Computed values

Within r²SCAN, Sc₂HfNi₄Ge₄ (space group No. 71) is found to have a permittivity at 633 nm (ε1) of 6.0 and a permittivity at 633 nm (ε2) of 19.

TiNbCrIr (space group No. 216) was studied in r²SCAN, where its permittivity at 633 nm (ε1) equals -2.8 and its permittivity at 633 nm (ε2) equals 43.

YZrPd6 (space group P4/mmm) was studied in r²SCAN, where its permittivity at 633 nm (ε1) equals 33 and its permittivity at 633 nm (ε2) equals 30.

Sc3Pt7Si4 (space group C2/m) was studied in r²SCAN, where its permittivity at 633 nm (ε1) equals 6.4 and its permittivity at 633 nm (ε2) equals 19.

RhPdZnIn (space group No. 47) was studied in r²SCAN, where its permittivity at 633 nm (ε1) equals -3.7 and its permittivity at 633 nm (ε2) equals 17.

Within r²SCAN, Mg₆Ni₅ (space group No. 71) is found to have a permittivity at 633 nm (ε1) of -7.9 and a permittivity at 633 nm (ε2) of 10.

BiPdS (space group No. 198) was studied in r²SCAN, where its permittivity at 633 nm (ε1) equals 3.7 and its permittivity at 633 nm (ε2) equals 18.

La₂YAl₂ (space group No. 71) was studied in r²SCAN, where its permittivity at 633 nm (ε1) equals -2.6 and its permittivity at 633 nm (ε2) equals 20.